Computed values

- Mo4ZrSTe9 (Cm, monoclinic): r2SCAN+rVV10 volume of the unit cell 779.7 Å³, number of formula units Z 2